intermetallic Tm3Ag7In2 (P-3m1) was studied in GGA-PBE, where its shear modulus equals 16.2 GPa and its Young modulus equals 46 GPa.